Computed values

- HgSe2Zn (#122): HSE06 with spin–orbit coupling undoped conductivity over relaxation time (a, 600 K) 0.00046 ×10¹⁸ per Ω m s, undoped conductivity over relaxation time (a, 900 K) 0.017 ×10¹⁸ per Ω m s, undoped conductivity over relaxation time (c, 600 K) 0.00045 ×10¹⁸ per Ω m s, undoped conductivity over relaxation time (c, 900 K) 0.017 ×10¹⁸ per Ω m s
- Mg2P2Zn (#156): HSE06 with spin–orbit coupling undoped conductivity over relaxation time (a, 900 K) 0.00044 ×10¹⁸ per Ω m s, undoped conductivity over relaxation time (c, 900 K) 0.00052 ×10¹⁸ per Ω m s